Compound; Symmetry; Theory; Remark; Result
LaYS3; Pnma, No. 62; r2SCAN meta-GGA; -; "bulk over shear modulus 2.15; longitudinal sound speed 5.32 km/s; transverse sound speed 2.85 km/s; mean sound speed 3.18 km/s; Debye temperature 331 K; minimum lattice thermal conductivity 0.75 W/(m K)"
amorphous Sc6.6O63.6Al11.9Si17.9; -; r2SCAN+rVV10; "a learned potential made the glass; this method failed its lab check; its conductivities tend to be low"; "Allen-Feldman thermal conductivity (100 K) 0.449 W/(m K); Allen-Feldman thermal conductivity (150 K) 0.642 W/(m K); Allen-Feldman thermal conductivity (200 K) 0.779 W/(m K); Allen-Feldman thermal conductivity (250 K) 0.878 W/(m K); Allen-Feldman thermal conductivity (400 K) 1.05 W/(m K); Allen-Feldman thermal conductivity (500 K) 1.11 W/(m K)"